{"formula": "ZnFeP2O7", "sg": "P1", "xc": "HISS", "unit-cell volume (11 atoms) [Å³]": 123.0, "volume per atom [Å³]": 11.18}
{"formula": "orthorhombic K2TaNbO6", "sg": "Pmm2, #25", "xc": "PBE", "conventional cell volume [Å³]": 132.2, "number of formula units Z": 1, "volume per atom [Å³]": 13.22}
{"formula": "trigonal CuFe5Se6", "sg": "P-3m1, #164", "xc": "SevenNet-l3i5 (machine-learned potential)", "conventional cell volume (Z = 1) [Å³]": 194.4}
{"formula": "Ge3SiO8", "sg": "Immm", "xc": "rigid-ion Morse (force field)", "unit-cell volume [Å³]": 219.5, "number of formula units Z": 2}
{"formula": "tetragonal ordered Sn0.5Si0.5C3", "sg": "I-4, #82", "xc": "HSE06", "volume of the conventional unit cell [Å³]": 139.9, "number of atoms in the cell": 16, "volume per atom [Å³]": 8.746}
{"formula": "cubic Pb6SiO8", "sg": "F-43m, #216", "xc": "r²SCAN", "unit-cell volume (Z = 4) [Å³]": 1206}
{"formula": "ThNiSn", "sg": "Pnma", "xc": "r²SCAN", "cell volume (12 atoms) [Å³]": 262.8}
{"formula": "cubic TaMnFeSn", "sg": "F-43m, #216", "xc": "PBEsol", "cell volume V (Z = 4) [Å³]": 223.1}
{"formula": "monoclinic Zn2HfSnO6", "sg": "P21/c, #14", "xc": "PBEsol", "cell volume (20 atoms) [Å³]": 222.3, "volume per atom [Å³]": 11.12}
{"formula": "tetragonal GaNbO4", "sg": "I41md, #109", "xc": "r²SCAN", "unit cell volume [Å³]": 260.8, "number of atoms in the cell": 24, "volume per atom [Å³]": 10.87}
{"formula": "orthorhombic Nb3V", "sg": "Cmcm, #63", "xc": "BEEF-vdW", "cell volume [Å³]": 273.1, "number of formula units Z": 4}
{"formula": "rhombohedral RhCo2Al4", "sg": "R-3m, #166", "xc": "optPBE-vdW", "cell volume V (hexagonal axes, 21 atoms) [Å³]": 287.8, "volume per atom [Å³]": 13.70}